| compound | symmetry | theory | static k value |
|---|---|---|---|
| SrLaMnN4 | No. 11 | r2SCAN | 18 |